Calculated properties

When Cs$_{2}$LiCdF$_{6}$ [Fm-3m] is calculated with DFT-r2SCAN, the site moments (Cd) is 0.17 μB and the site moments (F) is 0.14 μB.

When RbZnSnCl$_{5}$ [C2/c] is calculated with r2SCAN+rVV10, the energy above hull is 50 meV/atom, the cohesive energy is 3.12 eV/atom, the density is 3.06 g/cm³ and the formation energy with spin-orbit coupling is -1.547 eV/atom.